amorphous O66.67Hf16.67Si16.67, interstitial oxygen (O_i) by HSE06 (remark: this method missed its lab check; a learned potential made the glass) => standard deviation over sites of the vertical level above valence band (charge +1 to 0) 0.61 eV, standard deviation over sites of the vertical level above valence band (charge -1 to -2) 0.28 eV, standard deviation over sites of the vertical level above valence band (charge -2 to -1) 0.19 eV
monoclinic Pd2P2O7 (palladium pyrophosphate) [C2/c], (100) surface, half a plane of Pd termination above O, from the bulk band edges by HSE06 => surface electron affinity 4.44 eV
cubic PrAlO3 (praseodymium aluminate) [Pm-3m], n-type conduction by HSE06 => Seebeck coefficient at 300 K (doping 1e+18 per cm³) -436 μV/K, Seebeck coefficient at 300 K (doping 1e+19 per cm³) -242 μV/K, Seebeck coefficient at 300 K (doping 1e+20 per cm³) -85 μV/K
tetragonal Na3PaF8 (sodium octafluoroprotactinate(V)) [I4/mmm] by HSE06 => theoretical least direct gap 6.66 eV, theoretical band gap with spin-orbit coupling 6.47 eV, theoretical least direct gap with spin-orbit coupling 6.49 eV
CsCl-type MnRh by RPA@PBEsol (remark: doubtful: it includes the strain energy of another functional's geometry) => formation energy -0.32 eV/atom
cubic Cd2Ge [Fm-3m] by HISS => lowest optical phonon at the zone centre (negative if imaginary) 102.7 cm⁻¹
rhombohedral InSnTe [R-3m] by r²SCAN => shear modulus 12 GPa, Young's modulus 30 GPa
SnSe(010) [Cmcm]/CrN(100) [Fm-3m] by r2SCAN+rVV10 with HSE06 band edges => valence offset (film less substrate) 0.46 eV, conduction offset (film less substrate) -0.67 eV
HfCuAu4 [C2/m] by r²SCAN => nearest neighbours (Au–Au) 2.82 Å, nearest neighbours (Hf–Au) 2.82 Å, nearest neighbours (Cu–Au) 2.83 Å
monoclinic Ca2SiS4 (calcium thiosilicate) [P2_1] by r²SCAN => bulk modulus 43 GPa
trigonal SrMgCr2O8 [P-3m1], n-type conduction by HSE06+SOC (remark: The electrons are so heavy that they may hop rather than move in bands, which the calculation assumes) => Seebeck coefficient at 600 K (doping 1e+18 per cm³) -830 μV/K, Seebeck coefficient at 600 K (doping 1e+19 per cm³) -632 μV/K, Seebeck coefficient at 600 K (doping 1e+20 per cm³) -433 μV/K, Seebeck coefficient at 600 K (doping 1e+21 per cm³) -234 μV/K
tetragonal Sc4SbTe3 [I4/mmm] by PBEsol+SOC => plasma energy 4.2 eV, root mean square Fermi speed 0.52 ×10⁶ m/s, states of both spins at Fermi level 0.61 per eV per atom, electron phonon coupling lambda 0.50, transport electron phonon coupling 0.65, phonon energy below which half of the transport coupling lies 13 meV
MoRuP [Pnma] by r²SCAN => resistivity times mean free path along worst axis 42.7 ×10⁻¹⁶ Ω m²
tetragonal LaMg2AuGa [I4mm] by r²SCAN => volume 23.0 Å³/atom
monoclinic SrTi(AsO4)2 [C2/m], n-type conduction by HSE06+SOC => Seebeck coefficient at 900 K (doping 1e+18 per cm³) -704 μV/K, Seebeck coefficient at 900 K (doping 1e+19 per cm³) -506 μV/K, Seebeck coefficient at 900 K (doping 1e+20 per cm³) -308 μV/K, Seebeck coefficient at 900 K (doping 1e+21 per cm³) -122 μV/K
trigonal AcZnGeH [P3m1] by r²SCAN => electron mass (in the ab plane) 0.13 m_e, electron mass (along c) 0.60 m_e
amorphous O60In40, calcium at the indium position (Ca_In), site-averaged by HSE06 (remark: this method missed its lab check; a learned potential made the glass; only 2 of 6 sites gave a value) => vertical level above valence band (charge -1 to 0) 0.04 eV, vertical level below conduction band (charge -1 to 0) 2.07 eV
ZrPd14Au [P4/mmm] by r²SCAN => electrons per atom (filled shells, Zr 4d) 2.7, band centre from the Fermi level (filled shells, Zr 4d) -3.22 eV, electrons per atom (filled shells, Pd 4d) 9.3, band centre from the Fermi level (filled shells, Pd 4d) -2.49 eV, electrons per atom (filled shells, Au 5d) 9.7, band centre from the Fermi level (filled shells, Au 5d) -4.18 eV
monoclinic ScAs3O9 [Cc] by r²SCAN => powder d 1.40 pm/V, largest d with pump and harmonic polarised alike 2.24 pm/V, Miller ratio 0.172 pm/V
orthorhombic FeAsP [Pmn2_1] by HSE06 => theoretical band gap 1.41 eV
tetragonal AuInS2 [P4_2/m] by PBEsol (remark: doubtful: it relaxed to a cell whose proportions differ from the given one's by over 8%) => formation energy -0.33 eV/atom
tetragonal Y2FeAu [P4/mmm], biaxial ε∥ = +0.75%, (001) plane by HSE06 (remark: doubtful) => net magnetic moment 0.54 μB/atom
orthorhombic Yb2YTaO7 [Cmcm] by r²SCAN => volume 12.8 Å³/atom
NbAsO4 [Pnna] by HSE06 => theoretical least direct gap 4.07 eV, theoretical band gap with spin-orbit coupling 3.69 eV
monoclinic PbSbSeSF [C2/m] by r2SCAN+rVV10 => shear modulus 14 GPa, Young's modulus 36 GPa
Ge4Se9 [Pca21] by r2SCAN+D4 => barrier to sliding 3.65 meV/Å²
rhombohedral Ra2CdB6O12 [R-3] by HSE06 => theoretical band gap 6.04 eV
RbK3Zn2Pb2 [Pm] by r²SCAN => distance to the next valence band 0.48 eV
orthorhombic Hf2ZnGa3 [Cmmm] by r²SCAN => density 10.28 g/cm³, energy above competing phases 45 meV/atom, cohesive energy 4.24 eV/atom, states at Fermi level 0.43 per eV per atom
monoclinic KLiTiSe3 [C2/c] by r2SCAN+rVV10 => hole mass (at 2° from c) 0.33 m_e, hole mass (at 2° from the normal to the bc plane) 0.46 m_e, hole mass (along b) 0.92 m_e
trigonal AgMgIrF6 [P-31c] by HSE06 => theoretical least direct gap 4.05 eV, theoretical band gap with spin-orbit coupling 3.70 eV, theoretical least direct gap with spin-orbit coupling 3.70 eV
rhombohedral Sb3Se2 [R-3m] by r2SCAN+rVV10 => interband ε2 (3 eV) 22, interband ε2 (5 eV) 4.6